Computed values

Cs2SeSO5 (space group P1) was studied in LDA, where its volume of the unit cell (9 atoms) equals 190.0 Å³.
Ba3SrAg4S6 (space group Cm) was studied in PET-OMAD-S (machine-learned potential), where its volume of the unit cell equals 674.8 Å³ and its number of formula units Z equals 2.
Fe5Al2Si (space group No. 139) was studied in r²SCAN, where its volume of the unit cell (Z = 2) equals 189.4 Å³ and its volume per atom equals 11.84 Å³.
Within HSE, WV4 (space group No. 2) is found to have a volume of the unit cell (5 atoms) of 67.96 Å³.